DFT results

| crystal | space group | method | cell volume V [Å³] | number of formula units Z | volume per atom [Å³] |
|---|---|---|---|---|---|
| Co3ZnGa2 | P4/mmm | PBEsol | 68.28 | 1 | 11.38 |